DD-RSH-CAM run on gamma-dicalcium silicate in Pnma finished: calculated band gap = 8.21 eV
HSE06 run on orthorhombic Rb2KCdF5 in Immm finished: calculated band gap = 6.01 eV
r2SCAN run on cubic Pb2EuAl3O8 in Pn-3m finished: calculated band gap = 0.62 eV
r2SCAN run on monoclinic EuY2F8 in Cm finished: calculated band gap = 1.53 eV
r²SCAN+U+rVV10 run on Cs3Cr2Br9 in P63/mmc finished: calculated band gap = 2.07 eV
HSE06 run on C7H10F6O3 in P21 finished: calculated band gap = 7.91 eV
B3LYP run on cubic nickel diselenide finished: calculated band gap = 1.89 eV
HSE06 run on VInO3 in P63/mmc finished: calculated band gap = 2.54 eV
HSE06 run on orthorhombic CaAl2Te4 in Cccm finished: calculated band gap = 2.12 eV
r2SCAN run on LiCaYMoO6 in Pc finished: calculated band gap = 2.95 eV
PBEsol run on orthorhombic GaAl2NP2 in Imm2, at 1.5 GPa finished: calculated band gap = 0.39 eV
PBE0 run on Be2Zn3S2Se3 in R3m finished: calculated band gap = 3.72 eV
HSE06 run on monoclinic Cs2CdO2 in C2/m finished: calculated band gap = 2.73 eV
HSE06 run on monoclinic (NH3OH)2TiF6·2H2O in P2_1/c finished: calculated band gap = 5.87 eV
r2SCAN run on monoclinic Sc3Pd2Ga4 in C2/m finished: calculated band gap = 0.00 eV
PBEsol run on full-Heusler Ni2MnSb finished: calculated band gap = 0.00 eV
HSEsol run on monoclinic HgBe2Te3 in Cc finished: calculated band gap = 2.10 eV
r2SCAN run on Sc4RuAl in F-43m finished: calculated band gap = 0.00 eV
r2SCAN run on orthorhombic Na2PtSe2 in Cmc2_1 finished: calculated band gap = 1.15 eV
HSE06 run on monoclinic Ni5Pt in C2/m finished: calculated band gap = 0.00 eV
HSE06 run on monoclinic C12H8FeN2 in P2_1/m finished: calculated band gap = 4.37 eV
GAM run on hexagonal BaCaAs2 in P-6m2, (11-20)-oriented surface, 14.2 Å film finished: calculated band gap = 0.00 eV
r2SCAN run on Cs3Te2OF10 in I4/mmm finished: calculated band gap = 0.44 eV
r²SCAN+SOC run on AgAuGa2Te8 in P-1 finished: calculated band gap = 0.00 eV